Simulation summary

Q: What does r²SCAN give for Hf4ZnN2 in Cmcm?
A: The intraband plasma energy at the r2SCAN level is 3.61 eV, the electrical resistivity of a square nanowire 8 nm wide at 300 K (r2SCAN) is 26.5 μΩ cm, the electron-phonon resistivity at 77 K in the Ziman approximation is 3.97 μΩ cm, the r2SCAN Drude scattering time τ at 300 K is 13.8 fs, the temperature coefficient of the phonon-limited resistivity at 300 K in r2SCAN is 0.389 % per K and the r2SCAN electrical resistivity anisotropy ratio (max/min) is 2.15.

Q: What does evGW0@r²SCAN give for ordered Mg0.4Zn0.6Se0.6Te0.4 in Cm?
A: The calculated largest gap near EF is 2.800 eV and the calculated E_LUMO − E_HOMO is 2.800 eV.

Q: What does r²SCAN give for zinc metagermanate in C2/c?
A: The ⟨V_Bader⟩(Zn) is 8.9 Å^3, the ⟨V_Bader⟩(Ge) is 7.8 Å^3 and the ⟨V_Bader⟩(O) is 13.1 Å^3.

Task: estimate the HSE06+D3 result for O3-LiVO2.
Answer: calculated minimum direct band gap 2.98 eV

Task: estimate the GGA-PBEsol result for Nb2W5 in R-3m.
Answer: frequency of the lowest Γ-point optical mode (negative values denote imaginary frequencies) 140.3 cm⁻¹

Q: What does r²SCAN give for ZnGeTeO6 in P312?
A: The hole eff. mass (ab plane) is 14 m₀ and the mh* along c is 1.5 m₀.

Task: estimate the r²SCAN+rVV10 result for CaYAsSe in R3m.
Answer: average on-site harmonic force constant for calcium 81 N/m, average on-site harmonic force constant for yttrium 119 N/m, average on-site harmonic force constant for arsenic 121 N/m and average on-site harmonic force constant for selenium 85 N/m

Task: estimate the r²SCAN+rVV10 result for the (10-12) surface of EuAuSb in P63/mmc (ending in AuSb over 2 Eu).
Answer: work function Φ 3.85 eV

Task: estimate the r²SCAN result for Sr-åkermanite (strontium magnesium disilicate).
Answer: shortest Si–O bond length 1.60 Å, shortest Mg–O bond length 1.94 Å and shortest Sr–O bond length 2.55 Å

Q: What does r²SCAN give for scandium(III) sulfide in R-3?
A: The ΔE_hull is 22 meV atom⁻¹, the energy of cohesion is 5.56 eV per atom and the mass density is 2.84 g/cc.
Experiment gives Sc2S3 (Fddd) a cohesive energy of 5.71 eV per atom (heats of formation). Experiment gives Sc2S3 (orthorhombic, Fddd) a density of 2.91 g/cm³ (298 K).

Task: estimate the r²SCAN result for arsenopyrite-type FeAsTe (at 300 K).
Answer: third-order force as a percentage of the second-order force for classical thermal displacements 11, four-phonon share of heat-carrying phonon scattering in per cent 2 and percentage of lattice thermal conductivity from wave-like tunnelling 1

Q: What does r²SCAN give for CaZn2TeO6 in R3?
A: The largest component of the Pockels tensor is 2.68 pm/V, the maximum electro-optic figure of merit n³r is 19.6 pm/V and the max. EO figure of merit n³r/εr (εr parallel to the field) is 1.23 pm/V.